Calculated properties

PBEsol+DMFT gives CoRhTi4 (space group P4/mmm) an electronic specific heat coefficient of 12.180 mJ/(mol K²).
r2SCAN+rVV10 predicts that ErKS2 (space group R-3m) has an isochoric heat capacity C_V at T = 50 K of 26.8 J/(mol K), an isochoric heat capacity C_V at T = 100 K of 60.4 J/(mol K), an isochoric heat capacity C_V at T = 200 K of 86.4 J/(mol K), an isochoric heat capacity C_V at T = 298 K of 93.2 J/(mol K), an isochoric heat capacity C_V at T = 600 K of 98.0 J/(mol K) and an isochoric heat capacity C_V at T = 1000 K of 99.2 J/(mol K).
r²SCAN predicts that Ni2Al3 with Zn on 2 of 8 Ni sites and Sb on 5 of 12 Al sites (remark: it fails the test of stability) has a relative volume of formation of -5.46 %, a heat of formation (ΔH_form) of -0.2680 eV/atom and a decomposition energy (compound minus competing phases) of 0.1792 eV/atom.
r2SCAN, harmonic predicts that C2TiV2 (space group R-3m) (element: V) has an ω_upper/ω_lower of the lowest phonon gap (r2SCAN, 1 if none) of 1.34, a r2SCAN-calculated energy of zero-point motion of 79.5 meV atom⁻¹, a r²SCAN-calculated S_vib at 298 K of 70.0 J/(mol K), a mean vibration frequency of vanadium atoms with the r²SCAN meta-GGA of 276 1/cm, a mean force constant of V (r2SCAN) of 254 N/m and an RMS displacement of V along one axis at 0 K (r2SCAN) of 0.0364 Å.